compound; symmetry; case; method; remark; result
YLaTe2; R3m, No. 160; -; r²SCAN+rVV10; -; ΔH_f -1.66 eV per atom
In2Ag2SiS6; Cc, No. 9; -; r2SCAN; -; "electron polaron coupling constant α 0.861; electron polaron binding energy 22 meV; effective mass of the electron polaron 0.28 mₑ; hole Fröhlich coupling constant 1.88; polaron binding energy for holes 48 meV; h⁺ polaron eff. mass 1.6 mₑ"
V2MnRu3; P4/mmm; -; PBEsol; not the ground state; volume 13.2 Å³/atom
4H-PbI2; -; T/K = 300; r²SCAN+rVV10; -; "median v_g of heat-carrying phonons along the direction of lowest κ 0.76 km/s; median τ of heat-carrying phonons along the direction of lowest κ 15 ps"
Bi2Pd4Hf3Sb2; I-42m, No. 121; -; r2SCAN; -; mean polar LO phonon energy 22 meV
AgCrP2S6; P2/c; -; r²SCAN+rVV10; -; "phonon cut-off frequency ν_max 661 1/cm; DOS-weighted average phonon frequency ω_av 263 1/cm; Debye temperature Θ_D based on the mean phonon frequency ⟨ω⟩ 505 K; largest gap in the phonon spectrum 71 1/cm; zero-point energy 49.0 meV atom⁻¹; constant-volume specific heat capacity at 298 K 0.511 J/(g K)"
cubic cobalt disilicide (110)/half-Heusler HoNiSb(110) contact; -; -; r²SCAN+rVV10 with HSE06 band edges; "this method failed a lab check: a barrier's change between two metals on one substrate; 4f levels left out"; "n-SBH 0.202 eV; p-SBH 0.212 eV"
amorphous 63SiO2·14CaO·12ZnO·11ZrO2; -; -; r²SCAN+rVV10; a learned potential made the glass; "minimum thermal conductivity at room temperature (Cahill-Pohl model) 0.97 W m⁻¹ K⁻¹; high-temperature amorphous limit of thermal conductivity (Cahill–Pohl) 1.1 W m⁻¹ K⁻¹; v_L 5.32 km/s; v_T 3.07 km/s"
InB7P6As2; P3m1; -; MACE-MPA-0 (machine-learned potential); -; K_0 76 GPa
hexagonal SrAgP(10-10)/cubic magnesium selenide (100) junction; -; -; r²SCAN+rVV10; -; "W_sep 0.47 J/m²; minimum atom–atom distance between film and substrate 2.60 Å; interface dipole barrier 0.09 eV"
PtLaBa; P-3m1, No. 164; -; r²SCAN+rVV10; -; "electric field gradient (EFG) V_zz at barium nuclei 5.41 ×10²¹ V/m²; Ba quadrupolar asymmetry parameter η_Q 0.00; absolute value of the nuclear quadrupole coupling constant of barium 30.8 MHz; highest nuclear quadrupole resonance frequency of barium 15.4 MHz; electric field gradient (EFG) V_zz at lanthanum nuclei 3.74 ×10²¹ V/m²; La quadrupolar asymmetry parameter η_Q 0.00"
γ′-Cu3Al(100)/orthorhombic SrCaSi(100) junction; -; -; r²SCAN+rVV10; -; "minimum atom–atom distance between film and substrate 2.68 Å; interface dipole barrier 2.73 eV"